composition	volume of the conventional unit cell (lab-measured) [Å³]
Au6Hg5 (hexagonal, P63/mcm, Z = 2, X-ray diffraction)	434.5